SevenNet-l3i5 (machine-learned potential) predicts that BiY<sub>2</sub>Te (R-3m, no. 166) has a cell volume V (hexagonal axes, 12 atoms) of 371.3 Å³.
HSE06 hybrid DFT gives wurtzite-kesterite silver zinc tin sulfide a cell volume V (16 atoms) of 373.7 Å³.
r2SCAN+rVV10 predicts that TlGeI<sub>2</sub>Br (Pc, no. 7) has a cell volume V (Z = 2) of 372.5 Å³.
r2SCAN+rVV10 predicts that HFeO<sub>2</sub> (P1, no. 1) has a cell volume V (Z = 2) of 72.79 Å³.